DFT results

We ran PBEsol+SOC on HoCoC (#131) (under an applied pressure of 2.5 GPa) and found that its computed VBM–CBM gap is 0.0 eV.

We ran r2SCAN meta-GGA on Ir2AgCu3Al2 (#160) ((0001) in-plane biaxial strain of +2%) and found that its lattice constant a is 4.330 Å, its unit cell dimension c is 20.30 Å, its density is 11.13 g cm⁻³, its mean nearest-neighbor separation is 2.498 Å, its smallest first-neighbour distance of silver is 2.544 Å and its longest Ag–neighbour distance in the first coordination sphere is 2.663 Å.